| Formula | Symmetry | Method | Result |
|---|---|---|---|
| cytosine monohydrate (C4H7N3O2) | - | r2SCAN+D3(BJ) | cell volume V 561.0 Å³; number of formula units Z 4 |
| hexagonal Os3AgB2 | P-6m2 | r2SCAN+rVV10 | cell volume V 72.42 Å³; number of atoms in the cell 6 |
| monoclinic In3Ga5P6AsSb | Cm | AM05 | cell volume 764.1 Å³; number of atoms in the cell 32 |
| Sr3CaO4 | Cmmm | DFT-r2SCAN | unit cell volume (16 atoms) 261.1 Å³ |
| half-Heusler niobium iron antimonide | - | PET-OMat-S+D3(BJ) (machine-learned potential) | cell volume (Z = 4) 205.1 Å³ |
| Hf2SnSe4Te2 | P3m1 | rev-vdW-DF2 | unit cell volume (9 atoms) 242.4 Å³ |
| trigonal RbLiIrF6 | P312 | DFT-PBEsol | volume of the conventional unit cell 148.9 Å³; number of atoms in the cell 9 |
| hexagonal Au2InGa2 | P63/mmc | DFT-PBEsol | volume of the conventional unit cell 199.2 Å³; number of formula units Z 2 |
| orthorhombic Hf3Zr2TiAg6 | Cmm2 | DFT-r2SCAN | volume of the conventional unit cell (24 atoms) 459.8 Å³ |
| Sr2InTaO6 | I4/m | DFT-r2SCAN | volume of the conventional unit cell (20 atoms) 268.6 Å³; volume per atom 13.43 Å³ |
| RhSc3S6 | R-3 | DFT-PBEsol | cell volume (hexagonal axes) 570.1 Å³; number of formula units Z 3 |
| tetragonal Ba4PBiO | I4mm | DFT-r2SCAN | cell volume V 492.8 Å³; number of atoms in the cell 14 |
| SnSiGe2O8 | P-1 | DFT-r2SCAN | conventional cell volume 115.1 Å³; number of formula units Z 1 |
| Cd2ZnSe2Te | Imm2 | r2SCAN+D4 | cell volume V (Z = 2) 340.4 Å³; volume per atom 28.37 Å³ |
| monoclinic Ba2Bi2O5 | P21/c | DFT-r2SCAN | cell volume (18 atoms) 339.3 Å³ |
| CuNi3O4 | Cmmm | r2SCAN+U+rVV10 | cell volume V (Z = 2) 146.9 Å³; volume per atom 9.180 Å³ |